Simulation summary

Within r2SCAN+rVV10, a-Ti0.37Hf0.32Al0.31O1.845 (remark: a learned potential made the glass) is found to have an electronic dielectric constant εel of 4.33 and an ε(0) of 19.9. Sr9PN5 in Cm was studied in PET-OMat-S (machine-learned potential), where its volume equals 24.0 Å^3/atom.